formula & space group & method & result \\
\hline
Ag2LuGaSe2Te2 & C2 & r2SCAN meta-GGA & lowest Γ-point phonon frequency excluding acoustic modes (imaginary reported as negative) 19.67 cm^-1 \\
Ta2CSe2 & R-3m & r²SCAN+rVV10 & DOS at the Fermi level (SOC included) 0.18 per eV per atom \\